formula, space group, system, functional, remark, net spin moment [μB/atom]
Al2Co2IrFeTi2, "P-4m2, no. 115", -, WC, -, 0.1
Na3TcCl7, Cm, -, r²SCAN+rVV10, -, 0.0
tetragonal gadolinium orthoniobate, -, -1.2% biaxial strain parallel to (001), PBEsol+SOC, -, 1.2
PtAg3, Pm-3m, -, r2SCAN meta-GGA, -, 0.0
Rb3Cu2Cl7, Ccce, -, r²SCAN+rVV10, -, 0.0
Mn2MoP12, "C2/c, no. 15", -, r2SCAN meta-GGA, -, 0.0
Cu2CeLiAs2, "P-3m1, no. 164", -, r2SCAN meta-GGA, the magnetic order is undecided, 0.2
Cu3Pt3Co, "R3m, no. 160", "(11-20) slab, t_film = 5.3 Å", r2SCAN meta-GGA, -, 0.3
Gd2BiO2, I4/mmm, -, HSE06 hybrid DFT, -, 2.8
cubic pyrochlore scandium digermanate, -, -, HSE06 hybrid DFT, -, 0.0
Na3Cd2RhO6, C2/m, -, r2SCAN meta-GGA, -, 0.0
silver tetrachlorogallate (AgGaCl4), "P-42c, no. 112", -, r²SCAN+rVV10, -, 0.0
Pa2Cs2Se5, "Cmce, no. 64", -, r²SCAN+rVV10, -, 0.0
Ba2O, "Pa-3, no. 205", -, r2SCAN meta-GGA, -, 0.0
W5Si3-type pentavanadium trisilicide, -, -, r2SCAN meta-GGA, -, 0.0
Rb3AmP2O8, "P-3m1, no. 164", -, r2SCAN meta-GGA, -, 0.0